Simulation summary

r²SCAN run on EuGe₂Ni in No. 63 (remark: metallic, and in good metals electrons carry most of the heat) finished: bulk-to-shear modulus ratio = 1.75, speed of sound (longitudinal) = 4.42 km s⁻¹, shear wave velocity = 2.52 km s⁻¹, v_m = 2.80 km s⁻¹, T_D = 314 K, glass limit of κ_lat = 0.75 W/(m·K)